First-principles data

tetragonal ordered Zr₂.₅Ti₀.₅In₂ (#123) was studied in r2SCAN meta-GGA, where its formation energy equals -0.3 eV per atom.
trigonal SrAl₂Ge₂O₈ (#147) was studied in r2SCAN meta-GGA, where its formation energy equals -2.7 eV per atom.
tetragonal Rh₂PtAl (#123) was studied in PET-OMat-S (machine-learned potential), where its formation energy equals -0.5 eV per atom.
In3GaSe2S2 (R3m) was studied in r2SCAN+D3(BJ), where its formation energy equals -0.7 eV per atom.